First-principles data

When monoclinic KSScSe (space group P2/m) is calculated with r2SCAN+rVV10, the hole Fröhlich coupling constant α is 1.62, the Fröhlich polaron binding energy for holes is 59.8 meV, the average energy of the polar LO modes is 37 meV and the zero-frequency permittivity ε(0) used in polaron modelling is 13.4.

We ran DFT-PBEsol on orthorhombic CaNaP (space group Pnma) and found that its hole Fröhlich coupling constant α is 1.20, its Fröhlich polaron binding energy for holes is 41.3 meV, its high-frequency dielectric constant ε_∞ used in the polaron model is 8.13, its zero-frequency permittivity ε(0) used in polaron modelling is 18.2 and its average energy of the polar LO modes is 34 meV.